First-principles data

According to r2SCAN meta-GGA, hexagonal Ti6NiTe2 [P-62m] (remark: metallic, and in good metals electrons carry most of the heat) has a B/G of 1.87, a longitudinal sound velocity vL of 5.87 km s⁻¹, a transverse speed of sound of 3.28 km s⁻¹, a Debye sound velocity vD of 3.65 km s⁻¹, a Debye temperature θD of 420 K and a minimum lattice thermal conductivity of 1.0 W m-1 K-1.
According to r2SCAN meta-GGA, rhombohedral La3Co7C2 [R-3m] (remark: metallic, and in good metals electrons carry most of the heat) has a B/G of 2.10, a longitudinal sound velocity vL of 4.78 km s⁻¹, a transverse speed of sound of 2.58 km s⁻¹, a Debye sound velocity vD of 2.88 km s⁻¹, a Debye temperature θD of 360 K and a minimum lattice thermal conductivity of 0.97 W m-1 K-1.
At the r2SCAN+rVV10 level, triclinic C4H10N4Na2O7 [P-1] shows a B/G of 2.63, a longitudinal sound velocity vL of 4.35 km s⁻¹, a transverse speed of sound of 2.19 km s⁻¹, a Debye sound velocity vD of 2.45 km s⁻¹, a Debye temperature θD of 347 K and a minimum lattice thermal conductivity of 1.1 W m-1 K-1.
According to r2SCAN meta-GGA, tetragonal Ca4SiP4 [P42/nmc] has a B/G of 1.61, a longitudinal sound velocity vL of 6.63 km s⁻¹, a transverse speed of sound of 3.86 km s⁻¹, a Debye sound velocity vD of 4.29 km s⁻¹, a Debye temperature θD of 448 K and a minimum lattice thermal conductivity of 0.98 W m-1 K-1.
At the r2SCAN+rVV10 level, monoclinic TiNbS4 [C2/m] (remark: metallic, and in good metals electrons carry most of the heat) shows a B/G of 1.37, a longitudinal sound velocity vL of 4.84 km s⁻¹, a transverse speed of sound of 2.95 km s⁻¹, a Debye sound velocity vD of 3.25 km s⁻¹, a Debye temperature θD of 361 K and a minimum lattice thermal conductivity of 0.83 W m-1 K-1.
At the r2SCAN meta-GGA level, tetragonal YSc2In9 [P4/mmm] (remark: metallic, and in good metals electrons carry most of the heat) shows a B/G of 2.43, a longitudinal sound velocity vL of 3.68 km s⁻¹, a transverse speed of sound of 1.89 km s⁻¹, a Debye sound velocity vD of 2.12 km s⁻¹, a Debye temperature θD of 221 K and a minimum lattice thermal conductivity of 0.51 W m-1 K-1.
At the r2SCAN meta-GGA level, hexagonal Sr3PdIn3Ge2 [P-62m] (remark: metallic, and in good metals electrons carry most of the heat) shows a B/G of 1.51, a longitudinal sound velocity vL of 3.95 km s⁻¹, a transverse speed of sound of 2.34 km s⁻¹, a Debye sound velocity vD of 2.60 km s⁻¹, a Debye temperature θD of 262 K and a minimum lattice thermal conductivity of 0.55 W m-1 K-1.
According to r2SCAN+U, triclinic CaY2MoO6 [P1] has a B/G of 2.35, a longitudinal sound velocity vL of 6.64 km s⁻¹, a transverse speed of sound of 3.46 km s⁻¹, a Debye sound velocity vD of 3.88 km s⁻¹, a Debye temperature θD of 482 K and a minimum lattice thermal conductivity of 1.3 W m-1 K-1.
According to r2SCAN+U, Fe2V4O13 [P21/c] has a B/G of 1.36, a longitudinal sound velocity vL of 5.08 km s⁻¹, a transverse speed of sound of 3.10 km s⁻¹, a Debye sound velocity vD of 3.42 km s⁻¹, a Debye temperature θD of 415 K and a minimum lattice thermal conductivity of 1.0 W m-1 K-1.
According to r2SCAN meta-GGA, Mg3TaPt4 [P4/mmm] (remark: metallic, and in good metals electrons carry most of the heat) has a B/G of 2.03, a longitudinal sound velocity vL of 4.33 km s⁻¹, a transverse speed of sound of 2.36 km s⁻¹, a Debye sound velocity vD of 2.64 km s⁻¹, a Debye temperature θD of 314 K and a minimum lattice thermal conductivity of 0.80 W m-1 K-1.
At the r2SCAN+U level, triclinic V5O9 [P1] shows a B/G of 2.06, a longitudinal sound velocity vL of 8.44 km s⁻¹, a transverse speed of sound of 4.58 km s⁻¹, a Debye sound velocity vD of 5.11 km s⁻¹, a Debye temperature θD of 704 K and a minimum lattice thermal conductivity of 2.1 W m-1 K-1.
At the r2SCAN meta-GGA level, orthorhombic Nb2VSi6 [C222] (remark: metallic, and in good metals electrons carry most of the heat) shows a B/G of 1.21, a longitudinal sound velocity vL of 8.47 km s⁻¹, a transverse speed of sound of 5.31 km s⁻¹, a Debye sound velocity vD of 5.84 km s⁻¹, a Debye temperature θD of 723 K and a minimum lattice thermal conductivity of 1.8 W m-1 K-1.
At the r2SCAN meta-GGA level, tetragonal Sr3MgGa2 [P4/mmm] (remark: metallic, and in good metals electrons carry most of the heat) shows a B/G of 1.48, a longitudinal sound velocity vL of 3.77 km s⁻¹, a transverse speed of sound of 2.25 km s⁻¹, a Debye sound velocity vD of 2.49 km s⁻¹, a Debye temperature θD of 235 K and a minimum lattice thermal conductivity of 0.46 W m-1 K-1.
According to r2SCAN meta-GGA, hexagonal EuAu5 [P6/mmm] (remark: metallic, and in good metals electrons carry most of the heat) has a B/G of 3.92, a longitudinal sound velocity vL of 3.12 km s⁻¹, a transverse speed of sound of 1.36 km s⁻¹, a Debye sound velocity vD of 1.54 km s⁻¹, a Debye temperature θD of 166 K and a minimum lattice thermal conductivity of 0.43 W m-1 K-1.
At the r2SCAN+rVV10 level, monoclinic CrP2S7 [C2] (remark: metallic, and in good metals electrons carry most of the heat) shows a B/G of 2.31, a longitudinal sound velocity vL of 3.75 km s⁻¹, a transverse speed of sound of 1.97 km s⁻¹, a Debye sound velocity vD of 2.20 km s⁻¹, a Debye temperature θD of 226 K and a minimum lattice thermal conductivity of 0.51 W m-1 K-1.
At the r2SCAN+U level, trigonal NaMnCrF6 [P321] shows a B/G of 2.64, a longitudinal sound velocity vL of 5.04 km s⁻¹, a transverse speed of sound of 2.53 km s⁻¹, a Debye sound velocity vD of 2.83 km s⁻¹, a Debye temperature θD of 360 K and a minimum lattice thermal conductivity of 1.0 W m-1 K-1.